* Cl₈FrTl₃ (space group P3̄m1): r2SCAN+rVV10 shifted to the HSE06 gap direct absorption edge (α = 1 μm⁻¹) 3.13 eV, calculated absorption onset relative to the band gap 0.14 eV, direct absorption edge (α = 10 μm⁻¹) 3.51 eV, direct contribution to the absorption coefficient at 589 nm 0.00 per μm, ideal PCE at 0.5 μm absorber thickness (direct transitions only) 3.0 %
* CaSc₄ (space group I4/mmm): r²SCAN resistivity–mean free path product along the worst axis 883 ×10⁻¹⁶ Ω m²